At the BLYP level, Al11NaO17 [P63/mmc] shows a formation energy from the elements of -3.15 eV per atom.